orthorhombic perovskite TbCoO3, absolute temperature 300 K / r2SCAN+U / phonon thermal conductivity: 10 W m-1 K-1 / κL (isotopically pure): 10 W m-1 K-1 / κph with boundary scattering for 100 nm grains: 5.8 W m-1 K-1 / lattice component of thermal diffusivity: 3.3 mm²/s / constant-volume heat capacity: 3.02 MJ/(m³ K) / mode-heat-capacity-weighted average anharmonic linewidth as a percentage of frequency: 1.4